According to DFT (r2SCAN), Li2Hg2TeSe in C2/m has a lowest optical-branch frequency at the BZ center (negative for an imaginary mode) of 16.78 cm-1.

According to DFT (PBEsol), tetragonal Y3Ag2In intermetallic in #123 has a lowest optical-branch frequency at the BZ center (negative for an imaginary mode) of 65.76 cm-1.

At the DFT (r2SCAN) level, Cs3F2Br in P-3m1 (on the lattice of Cs3F2Cl) shows a lowest optical-branch frequency at the BZ center (negative for an imaginary mode) of 46.54 cm-1, a relative permittivity εr (electronic contribution, averaged over directions) of 2.491, a polarization-averaged long-wavelength refractive index of 1.578 and a birefringence (ne − no) of 0.017.

According to PET-OMat-S (machine-learned potential), triclinic Cu2HgBrCl2I in #1 (+1.6% biaxial strain in the (001) plane) has a lowest optical-branch frequency at the BZ center (negative for an imaginary mode) of 32.86 cm-1.

At the PET-OMAD-S (machine-learned potential) level, triclinic MgCd2S2Se in #1 shows a lowest optical-branch frequency at the BZ center (negative for an imaginary mode) of 49.91 cm-1.

According to DFT (PBEsol), orthorhombic TaNb3AsSb3 in #25 has a lowest optical-branch frequency at the BZ center (negative for an imaginary mode) of 54.53 cm-1.

At the DFT (PBEsol) level, BeCd2ZnTe4 in R3m (+2% biaxial strain in the (0001) plane) shows a lowest optical-branch frequency at the BZ center (negative for an imaginary mode) of 26.81 cm-1.

According to DFT (r2SCAN), monoclinic PbN3Cl in #11 (+1.6% uniaxial strain along [001]) has a lowest optical-branch frequency at the BZ center (negative for an imaginary mode) of 27.37 cm-1, a relative permittivity εr (electronic contribution, averaged over directions) of 4.845 and a polarization-averaged long-wavelength refractive index of 2.201.

At the DFT (PBEsol) level, orthorhombic Ca2NiPtGa intermetallic in #44 (at 1.5 GPa) shows a lowest optical-branch frequency at the BZ center (negative for an imaginary mode) of 100.9 cm-1.

At the rVV10 level, SbTe in I4/mmm shows a lowest optical-branch frequency at the BZ center (negative for an imaginary mode) of 57.18 cm-1.

According to PET-OMAD-S (machine-learned potential), rhombohedral Au2PdSn4 intermetallic in #166 has a lowest optical-branch frequency at the BZ center (negative for an imaginary mode) of 23.00 cm-1.

At the DFT (PBEsol) level, tetragonal GaAl2PAs2 in #119 shows a lowest optical-branch frequency at the BZ center (negative for an imaginary mode) of 79.53 cm-1, a relative permittivity εr (electronic contribution, averaged over directions) of 10.19 and a polarization-averaged long-wavelength refractive index of 3.192.

At the DFT (r2SCAN) level, cubic chromium platinum gallium sulfide (Cr4PtGaS8) in #216 shows a lowest optical-branch frequency at the BZ center (negative for an imaginary mode) of -123.7 cm-1.

At the DFT (r2SCAN) level, tetragonal Cs2SiCl5I in #107 shows a lowest optical-branch frequency at the BZ center (negative for an imaginary mode) of 40.06 cm-1, a relative permittivity εr (electronic contribution, averaged over directions) of 2.846, a polarization-averaged long-wavelength refractive index of 1.687 and a birefringence (ne − no) of 0.040.

According to DFT (PBEsol), monoclinic Li2InAlSe2S2 in #5 has a lowest optical-branch frequency at the BZ center (negative for an imaginary mode) of 75.07 cm-1.

At the SOGGA level, hexagonal lithium gold carbide (LiAuC2) in #187 shows a lowest optical-branch frequency at the BZ center (negative for an imaginary mode) of 130.4 cm-1.

According to DFT (r2SCAN), rhombohedral potassium lutetium iron selenide (KLu2FeSe6) in #148 has a lowest optical-branch frequency at the BZ center (negative for an imaginary mode) of -49.80 cm-1.

According to DFT (PBEsol), cubic magnesium silicide (Mg2Si) in #225 has a lowest optical-branch frequency at the BZ center (negative for an imaginary mode) of 260.8 cm-1.

According to hybrid DFT (HSE06), monoclinic Pb5Se4Te in #12 (-0.75% uniaxial strain along [001]) has a lowest optical-branch frequency at the BZ center (negative for an imaginary mode) of 15.28 cm-1.

At the SevenNet-l3i5 (machine-learned potential) level, SrZrSi2O7 in C2 shows a lowest optical-branch frequency at the BZ center (negative for an imaginary mode) of 51.65 cm-1.

At the hybrid DFT (HSE06) level, trigonal Mg2STe in #156 shows a lowest optical-branch frequency at the BZ center (negative for an imaginary mode) of 32.33 cm-1.

According to PET-OMAD-S (machine-learned potential), monoclinic Mg5S2SeTe2 in #8 has a lowest optical-branch frequency at the BZ center (negative for an imaginary mode) of 42.80 cm-1.

At the hybrid DFT (HSE06) level, monoclinic ZrNi3Ge2Si2 in #6 shows a lowest optical-branch frequency at the BZ center (negative for an imaginary mode) of 73.39 cm-1.

According to DFT (PBEsol), Pt5AlGe in P4/mmm has a lowest optical-branch frequency at the BZ center (negative for an imaginary mode) of 71.27 cm-1.